alpha-quartz SiO<sub>2</sub>, Mg–Mg complex (Mg<sub>Si</sub>–Mg<sub>Si</sub>) by r²SCAN (remark: Mg_Si–Mg_Si can rearrange into a lower defect) → binding energy (positive if they attract) (Mg_Si(-1) + Mg_Si(-1) → Mg_Si–Mg_Si(-2)) 0.38 eV
cubic GaP, O–vacancy complex (O<sub>P</sub>–V<sub>Ga</sub>) by r²SCAN (remark: v_Ga can rearrange into a lower defect) → binding energy (positive if they attract) (O_P(+1) + v_Ga(-1) → O_P–v_Ga(0)) 1.81 eV, binding energy (positive if they attract) (O_P(+1) + v_Ga(-2) → O_P–v_Ga(-1)) 2.08 eV, binding energy (positive if they attract) (O_P(+1) + v_Ga(-3) → O_P–v_Ga(-2)) 2.35 eV
ZnGaInO<sub>4</sub> in P2/m, F–Mg complex (F<sub>O</sub>–Mg<sub>Zn</sub>), alloy with ordered site occupancy by HSE → binding energy (positive if they attract) (F_O(+1) + Mg_Zn(0) → F_O–Mg_Zn(+1)) 0.08 eV
diamond cubic Si in Fd-3m, Bi–H complex (Bi<sub>Si</sub>–H<sub>i</sub>) by r²SCAN → binding energy (positive if they attract) (Bi_Si(+1) + H_i(-1) → Bi_Si–H_i(0)) 1.23 eV
A-type La<sub>2</sub>O<sub>3</sub>, Sr–Zr complex (Sr<sub>La</sub>–Zr<sub>La</sub>) by r²SCAN → binding energy (positive if they attract) (Sr_La(-1) + Zr_La(+1) → Sr_La–Zr_La(0)) 0.20 eV, binding energy (positive if they attract) (Sr_La(-1) + Zr_La(-1) → Sr_La–Zr_La(-2)) -0.03 eV
β-Si<sub>3</sub>N<sub>4</sub>, O–H complex (O<sub>N</sub>–H<sub>i</sub>) by HSE (remark: the host may rearrange around O_N–H_i(0)) → binding energy (positive if they attract) (Fermi level at mid-gap) 1.74 eV
ZrHfO<sub>4</sub> in Pc, Si–Si complex (Si<sub>Hf</sub>–Si<sub>Hf</sub>), alloy with ordered site occupancy by r²SCAN (remark: the host may rearrange around Si_Hf–Si_Hf(+2)) → binding energy (positive if they attract) (Si_Hf(+1) + Si_Hf(+1) → Si_Hf–Si_Hf(+2)) 0.97 eV
wurtzite GaN in P6<sub>3</sub>mc, In–S complex (In<sub>Ga</sub>–S<sub>N</sub>) by r²SCAN → binding energy (positive if they attract) (In_Ga(0) + S_N(+1) → In_Ga–S_N(+1)) -0.21 eV
4H-SiC in P6<sub>3</sub>mc, H–O complex (H<sub>i</sub>–O<sub>i</sub>) by HSE → binding energy (positive if they attract) (H_i(+1) + O_i(0) → H_i–O_i(+1)) 1.97 eV, binding energy (positive if they attract) (H_i(-1) + O_i(0) → H_i–O_i(-1)) 0.68 eV
baddeleyite (ZrO<sub>2</sub>), La–Mg complex (La<sub>Zr</sub>–Mg<sub>Zr</sub>) by HSE → binding energy (positive if they attract) (La_Zr(-1) + Mg_Zr(-2) → La_Zr–Mg_Zr(-3)) -0.12 eV
α-quartz GeO<sub>2</sub> in P3<sub>1</sub>21, Al–vacancy complex (Al<sub>Ge</sub>–V<sub>O</sub>) by r²SCAN (remark: a lower state of Al_Ge–v_O(+2) may be missing) → binding energy (positive if they attract) (Al_Ge(0) + v_O(+2) → Al_Ge–v_O(+2)) 0.54 eV
monoclinic HfO2 in P21/c, S on O's site next to interstitial Li by PBE0 (remark: some electrons of S_O–Li_i(-1) may be the host's own; some electrons of Li_i(-1) may be the host's own; a level of S_O–Li_i may be missing) → binding energy (positive if they attract) (S_O(0) + Li_i(-1) → S_O–Li_i(-1)) 0.43 eV